Calculations on cobalt diboride (CoB2) in Pmmn with PET-OMat-S (machine-learned potential) yield a lowest optical phonon at the zone centre (negative if imaginary) of 196.3 cm⁻¹. Calculations on Y2Ni3TlGe4 in P-4m2 with MACE-MPA-0 (machine-learned potential) yield a lowest optical phonon at the zone centre (negative if imaginary) of 14.57 cm⁻¹. Calculations on SSe3SnZr in P3m1 (at 1.5 GPa) with rVV10 yield a lowest optical phonon at the zone centre (negative if imaginary) of 28.01 cm⁻¹. Calculations on HfS5SeSn2 in Cm (-1.5% [001] uniaxial strain) with rVV10 yield a lowest optical phonon at the zone centre (negative if imaginary) of 34.12 cm⁻¹. Calculations on palladium monotelluride (PdTe) in R3m with MACE-MPA-0 (machine-learned potential) yield a lowest optical phonon at the zone centre (negative if imaginary) of 57.60 cm⁻¹. With DFT (r2SCAN), we obtain for Ca3PN3 in P4/mmm a lowest optical phonon at the zone centre (negative if imaginary) of -521.5 cm⁻¹. With DFT (r2SCAN), we obtain for AgIn2 in Fm-3m a lowest optical phonon at the zone centre (negative if imaginary) of 103.1 cm⁻¹, an electron-phonon coupling constant λ of 0.503 and an electrons' mean free path at 300 K of 12.49 nm. With DFT (r2SCAN), we obtain for LaPd2Al2 in P4/nmm a lowest optical phonon at the zone centre (negative if imaginary) of 58.31 cm⁻¹. Calculations on ordered Al0.6Ga0.2In0.2N in Imm2 (at the lattice parameters of Sc3GaInN5) with DFT-PBEsol yield a lowest optical phonon at the zone centre (negative if imaginary) of -219.9 cm⁻¹, a mean electronic relative permittivity of 8.168 and a long-wavelength refractive index (mean over directions) of 2.858. With DFT-PBEsol, we obtain for AgAl2CoLa in P4/mmm a lowest optical phonon at the zone centre (negative if imaginary) of -62.37 cm⁻¹. With r2SCAN+rVV10, we obtain for Bi2GeSb2Te7 in P-3m1 a lowest optical phonon at the zone centre (negative if imaginary) of 13.99 cm⁻¹. Calculations on CaGaPt2Ti in I-4m2 with DFT-PBEsol yield a lowest optical phonon at the zone centre (negative if imaginary) of 95.72 cm⁻¹.